crystal  space group  case  functional  ratio of the best axis's power factor to that of a mix of grains, with electrons
MgSrSbH  No. 156  temperature: 600, doping: 20  r²SCAN  1.39